Calculated properties

[r²SCAN+D3(BJ)] TiMo₂S₆ [Cm], +2% biaxial (100) strain at constant perpendicular cell length: mean nearest-neighbour distance = 2.408 Å, shortest bond length from Mo to its first coordination sphere = 2.382 Å, maximum first-shell bond length around molybdenum = 2.443 Å
[r²SCAN+D3(BJ)] In₃Te₄ [R-3m], shear strain of +2.25% between the [11-20] and [0001] directions: mean nearest-neighbour distance = 2.926 Å, shortest bond length from Te to its first coordination sphere = 2.860 Å, maximum first-shell bond length around tellurium = 3.234 Å
[DFT (r2SCAN)] Sc₃TiSn₂N₂ [P3m1], +1.6% biaxial (0001) strain at constant perpendicular cell length: mean nearest-neighbour distance = 2.423 Å, shortest bond length from N to its first coordination sphere = 2.178 Å, maximum first-shell bond length around nitrogen = 2.247 Å
[DFT (r2SCAN)] CsSnBi [P6₃mc], (10-10)-oriented surface, d_slab = 15.8 Å: mean nearest-neighbour distance = 3.295 Å, distance between the top and bottom atomic planes of the slab = 15.36 Å, closest atom–atom distance = 2.906 Å
[DFT (r2SCAN)] HfPtNi₄ [F-43m], shear strain of +3.38% between the [001] and [110] directions: mean nearest-neighbour distance = 2.468 Å, shortest bond length from Hf to its first coordination sphere = 2.743 Å, maximum first-shell bond length around hafnium = 2.943 Å
[DFT (r2SCAN)] W3MoO12 [I4mm], +2.4% uniaxial strain along [100], other dimensions held: mean nearest-neighbour distance = 1.829 Å, shortest bond length from Mo to its first coordination sphere = 1.723 Å, maximum first-shell bond length around molybdenum = 1.943 Å
[DFT (r2SCAN)] TiGa [I41/amd], (001) surface, 14.4 Å film: mean nearest-neighbour distance = 2.586 Å, distance between the top and bottom atomic planes of the slab = 11.88 Å, closest atom–atom distance = 2.479 Å
[DFT (r2SCAN)] PbGeSi3 [Imm2], on the lattice of SnGeSi3: mean nearest-neighbour distance = 2.413 Å, average distance from the Pb site to its 4 nearest neighbors = 2.608 Å